Within SevenNet-l3i5 (machine-learned potential), TiSn2O6 (P-31m) is found to have a unit-cell volume of 105.2 Å³ and a number of formula units Z of 1.
LaYbInH2 (No. 107) was studied in r2SCAN meta-GGA, where its unit-cell volume (Z = 2) equals 196.8 Å³.
Within r²SCAN+U, alpha-Sr2CrO4 is found to have a unit-cell volume of 182.7 Å³ and a number of atoms in the cell of 14.
Within SOGGA, Rh2Fe3 (I4/mmm) is found to have a unit-cell volume of 125.4 Å³ and a number of atoms in the cell of 10.
Within PET-OMat-S (machine-learned potential), CaLaGdCu6 (No. 194) is found to have a unit-cell volume of 355.9 Å³ and a number of atoms in the cell of 18.
Within r2SCAN meta-GGA, PdNiSn4 (P4/mmm) is found to have a unit-cell volume of 128.6 Å³ and a number of atoms in the cell of 6.
Within DFT (PBEsol), AuBiOTe (No. 129) is found to have a unit-cell volume (Z = 2) of 163.7 Å³ and a volume per atom of 20.46 Å³.
SnO2 (No. 72) was studied in vdW-DF3-opt2, where its unit-cell volume equals 624.8 Å³, its number of atoms in the cell equals 36 and its volume per atom equals 17.36 Å³.
Y2CuSe (No. 63) was studied in r²SCAN+D3(BJ), where its unit-cell volume equals 361.8 Å³ and its number of formula units Z equals 4.
K2TeS3 (No. 9) was studied in r2SCAN meta-GGA, where its unit-cell volume (24 atoms) equals 757.8 Å³.
Within r2SCAN meta-GGA, MgPd3 (No. 194) is found to have a unit-cell volume (Z = 2) of 122.1 Å³.
Within r2SCAN meta-GGA, Mg3Zr4N7 (I4/mmm) is found to have a unit-cell volume (Z = 2) of 320.6 Å³.
Within r²SCAN+SOC, double perovskite Ba2MgUO6 is found to have a unit-cell volume of 589.3 Å³, a number of atoms in the cell of 40 and a volume per atom of 14.73 Å³.
Within r²SCAN+U, Nb4VO12 (No. 1) is found to have a unit-cell volume (Z = 1) of 214.7 Å³.
Within r2SCAN meta-GGA, TiNbZn4 (Pmmm) is found to have a unit-cell volume of 90.66 Å³ and a number of formula units Z of 1.
Within DFT (PBEsol), ZrNb6Au (No. 38) is found to have a unit-cell volume of 285.7 Å³ and a number of formula units Z of 2.
Cs12O3Te2 (R-3m) was studied in r²SCAN+rVV10, where its unit-cell volume (hexagonal axes, Z = 3) equals 2531 Å³.
Sc5Ru4In (No. 123) was studied in r2SCAN meta-GGA, where its unit-cell volume (Z = 1) equals 175.4 Å³.
PaOTe (No. 129) was studied in r2SCAN meta-GGA, where its unit-cell volume equals 139.9 Å³ and its number of formula units Z equals 2.
Within PET-OMat-S (machine-learned potential), BaAuPb3 (No. 107) (remark: doubtful: it relaxed to a cell whose proportions differ from the given one's by over 8%) is found to have a unit-cell volume of 331.9 Å³ and a number of atoms in the cell of 10.
Pb2ZrRuO6 (No. 38) was studied in SevenNet-l3i5 (machine-learned potential), where its unit-cell volume (Z = 2) equals 282.3 Å³.
TlGaTeSe (No. 46) was studied in DFT (PBEsol), where its unit-cell volume equals 440.3 Å³ and its number of formula units Z equals 4.
WMo3S8 (No. 25) was studied in MACE-MPA-0+D3(BJ) (machine-learned potential), where its unit-cell volume equals 214.4 Å³ and its number of formula units Z equals 1.
Within r²SCAN+rVV10, SrPdO3 (No. 62) is found to have a unit-cell volume of 244.6 Å³, a number of formula units Z of 4 and a volume per atom of 12.23 Å³.
h-YFeO3 (No. 194) was studied in r2SCAN meta-GGA (remark: not the ground state), where its unit-cell volume (Z = 2) equals 126.4 Å³.
CsK2Cu3As2 (No. 166) was studied in PET-OMat-S (machine-learned potential), where its unit-cell volume (hexagonal axes) equals 641.9 Å³ and its number of formula units Z equals 3.
Within DFT-LDA, YSi2 (No. 139) is found to have a unit-cell volume of 122.5 Å³, a number of formula units Z of 2 and a volume per atom of 20.42 Å³.
Co2AlGe2 (P-3m1) was studied in r²SCAN+rVV10, where its unit-cell volume (10 atoms) equals 130.4 Å³.
Within r2SCAN meta-GGA, Ba3Dy4O9 (No. 155) is found to have a unit-cell volume (hexagonal axes, Z = 3) of 817.4 Å³ and a volume per atom of 17.03 Å³.
Ru2Cu3PtAl6 (No. 123) was studied in r2SCAN meta-GGA, where its unit-cell volume (Z = 1) equals 159.9 Å³.
KLiZnTe2 (No. 119) was studied in r²SCAN+D3(BJ)-ATM, where its unit-cell volume (Z = 2) equals 279.5 Å³.
defect chalcopyrite CdGa2Se4 (I-4) was studied in DFT-LDA, where its unit-cell volume (14 atoms) equals 343.9 Å³.